Computed values

KAu2Bi [Cmcm] / r2SCAN+rVV10 / conventional cell volume (Z = 4): 473.6 Å³ / volume per atom: 29.60 Å³
In3Ga3N4Sb2 [P3m1] / PET-MAD-S 1.6 (machine-learned potential) / conventional cell volume (12 atoms): 225.0 Å³
TiSi2N4 [No. 62] / DFT-r2SCAN / conventional cell volume: 325.6 Å³ / number of formula units Z: 4 / volume per atom: 11.63 Å³
Cs3LuF6 [No. 225] / WC / conventional cell volume (Z = 4): 936.9 Å³
Y3Ni2GeSi [No. 57] / DFT-PBE / conventional cell volume (Z = 4): 541.5 Å³
RbTaNb2O8 [P2/c] / DFT-r2SCAN / conventional cell volume (24 atoms): 343.9 Å³
Sr2GaNbO6 [No. 123] / DFT (LDA) / conventional cell volume (Z = 1): 120.7 Å³
Al3GaTe2Se2 [C2] / DFT-PBEsol / conventional cell volume: 388.0 Å³ / number of formula units Z: 2
In2NP [No. 31] / DFT-r2SCAN / conventional cell volume (Z = 2): 160.5 Å³ / volume per atom: 20.06 Å³
YMnAl [P4/nmm] / PET-OMat-S (machine-learned potential) / conventional cell volume (6 atoms): 122.7 Å³
α-Pt2Si / revTPSS / conventional cell volume (6 atoms): 91.50 Å³
SrBi2O(BO3)2 [No. 176] / r2SCAN+rVV10 / conventional cell volume: 920.2 Å³ / number of atoms in the cell: 72